formula; symmetry; system; method; quadrupole splitting (Au) [mm/s]
cubic Ba-Au compound Ba2Au; Fm-3m; 197Au Mössbauer spectroscopy; r2SCAN meta-GGA; 0.00